Computed values

At the r²SCAN level, sodium hafnate (C2/m) shows a mass density of 6.17 g/cm3, a decomposition energy (negative if stable) of -100 meV/atom and an atomization energy per atom of 5.69 eV per atom.
According to GGA-PBE, zinc-blende gallium nitride has a mass density of 5.91 g/cm3, a decomposition energy (negative if stable) of 5 meV/atom and an atomization energy per atom of 4.39 eV per atom. In experiments on GaN (F-43m), the density is 6.02 g/cm³ (zinc blende, 300 K, X-ray density). In experiments on GaN (P63mc), the cohesive energy is 206 kcal/mol (four-coordinate structure).